DFT results

Formula  Symmetry  Method  Result
CrMnAlB2  Amm2  DFT (r2SCAN)  shortest B–B distance 1.75 angstrom; shortest Cr–B distance 2.16 angstrom; shortest Mn–B distance 2.17 angstrom; shortest Al–B distance 2.24 angstrom
NaSrPaO4  Imma, No. 74  DFT (r2SCAN)  shortest Pa–O distance 2.08 angstrom; shortest Na–O distance 2.36 angstrom; shortest Sr–O distance 2.49 angstrom
Ca2BiScO6  P21/c  DFT (r2SCAN)  shortest Bi–O distance 2.10 angstrom; shortest Sc–O distance 2.10 angstrom; shortest Ca–O distance 2.33 angstrom
BaMgAg2Zn2  P-3m1, No. 164  DFT (r2SCAN)  shortest Ag–Zn distance 2.64 angstrom; shortest Mg–Ag distance 2.96 angstrom; shortest Ba–Zn distance 3.60 angstrom
Sc4Ta2Ga3N3  C2/c, No. 15  DFT (r2SCAN)  shortest Ta–N distance 2.11 angstrom; shortest Sc–N distance 2.20 angstrom; shortest Ga–Ga distance 2.75 angstrom
SiTeI  C2/m, No. 12  r²SCAN+rVV10  shortest Si–Si distance 2.34 angstrom; shortest Si–I distance 2.44 angstrom; shortest Si–Te distance 2.54 angstrom
Fe2Al3  I4/mmm, No. 139  DFT (r2SCAN)  shortest Fe–Al distance 2.44 angstrom
NaCoHfS3  P21/m, No. 11  DFT (r2SCAN)  shortest Co–S distance 2.31 angstrom; shortest Hf–S distance 2.52 angstrom; shortest Na–S distance 2.87 angstrom
Sc3Ni4Ge4  Immm  DFT (r2SCAN)  shortest Ni–Ge distance 2.28 angstrom; shortest Sc–Ge distance 2.85 angstrom; shortest Sc–Ni distance 2.89 angstrom
NaYbS2  R-3m  DFT (r2SCAN)  shortest Yb–S distance 2.71 angstrom; shortest Na–S distance 2.90 angstrom
RbKCoO3  P21/m, No. 11  r²SCAN+U  shortest Co–O distance 1.78 angstrom; shortest K–O distance 2.68 angstrom; shortest Rb–O distance 2.88 angstrom
Li4HfGeO6  C2, No. 5  DFT (r2SCAN)  shortest Ge–O distance 1.91 angstrom; shortest Li–O distance 2.00 angstrom; shortest Hf–O distance 2.07 angstrom
BaMg2Ga  P4/nmm, No. 129  DFT (r2SCAN)  shortest Mg–Ga distance 2.85 angstrom; shortest Ba–Ga distance 3.50 angstrom
Y3MgAl2  P4/mmm  DFT (r2SCAN)  shortest Y–Al distance 3.12 angstrom; shortest Y–Mg distance 3.25 angstrom
DyNiAl4  Cmcm, No. 63  DFT (r2SCAN)  shortest Ni–Al distance 2.29 angstrom; shortest Al–Al distance 2.59 angstrom; shortest Dy–Al distance 2.99 angstrom
Fe2Pd9Te  P4/mmm, No. 123  DFT (r2SCAN)  shortest Fe–Pd distance 2.71 angstrom; shortest Pd–Pd distance 2.71 angstrom; shortest Pd–Te distance 2.77 angstrom
TiIr2Be  Fm-3m  DFT (r2SCAN)  shortest Ir–Be distance 2.56 angstrom; shortest Ti–Ir distance 2.56 angstrom
C9H6BrClS  P21/c, No. 14  r²SCAN+rVV10  shortest C–H distance 1.08 angstrom; shortest C–C distance 1.37 angstrom; shortest C–S distance 1.72 angstrom; shortest C–Cl distance 1.74 angstrom; shortest C–Br distance 2.01 angstrom
CsLi2CeCl6  R-3  r²SCAN+U  shortest Li–Cl distance 2.55 angstrom; shortest Ce–Cl distance 2.76 angstrom; shortest Cs–Cl distance 3.49 angstrom
CsRb2F3  Immm, No. 71  DFT (r2SCAN)  shortest Rb–F distance 2.79 angstrom; shortest Cs–F distance 2.89 angstrom
Cs2OsCl6  Fm-3m, No. 225  r²SCAN+rVV10  shortest Os–Cl distance 2.35 angstrom; shortest Cs–Cl distance 3.58 angstrom
C2H3AgN3O4Re  P-1, No. 2  r²SCAN+rVV10  shortest N–H distance 1.03 angstrom; shortest C–H distance 1.08 angstrom; shortest C–N distance 1.31 angstrom; shortest O–H distance 1.72 angstrom; shortest Re–O distance 1.72 angstrom; shortest Ag–N distance 2.12 angstrom
Rb3Tl2PuO6  C2/m, No. 12  DFT (r2SCAN)  shortest Pu–O distance 1.92 angstrom; shortest Tl–O distance 2.56 angstrom; shortest Rb–O distance 2.78 angstrom
RaSi7P10  P1, No. 1  DFT (r2SCAN)  shortest Si–P distance 2.19 angstrom; shortest Ra–P distance 3.46 angstrom
K3PrTm2Se6  C2/m  r²SCAN+rVV10  shortest Tm–Se distance 2.85 angstrom; shortest Pr–Se distance 2.97 angstrom; shortest K–Se distance 3.21 angstrom
Mn2Se3S  P-3m1, No. 164  r²SCAN+rVV10  shortest Mn–S distance 2.36 angstrom; shortest Mn–Se distance 2.47 angstrom
monoclinic Ag2CO3  -  DFT (r2SCAN)  shortest C–O distance 1.28 angstrom; shortest Ag–O distance 2.22 angstrom
CsGdBeTe3  Cmcm, No. 63  r²SCAN+rVV10  shortest Be–Te distance 2.47 angstrom; shortest Gd–Te distance 3.04 angstrom; shortest Cs–Te distance 3.80 angstrom
Sr2CuTeS5  Cmc21, No. 36  DFT (r2SCAN)  shortest Cu–S distance 2.17 angstrom; shortest Te–S distance 2.45 angstrom; shortest Sr–S distance 2.94 angstrom
K3LuSi2O7  P63/mmc, No. 194  DFT (r2SCAN)  shortest Si–O distance 1.62 angstrom; shortest Lu–O distance 2.21 angstrom; shortest K–O distance 2.79 angstrom
Rb2MoSe2S  C2/m, No. 12  r²SCAN+rVV10  shortest Mo–S distance 2.30 angstrom; shortest Mo–Se distance 2.37 angstrom; shortest Rb–Se distance 3.34 angstrom
LiMnAsO4  Pnma  r²SCAN+U  shortest As–O distance 1.68 angstrom; shortest Mn–O distance 2.13 angstrom; shortest Li–O distance 2.15 angstrom